Computed values

PBE0@PBE predicts that YGaN2 in P-4m2 has a calculated smallest direct gap of 3.644 eV.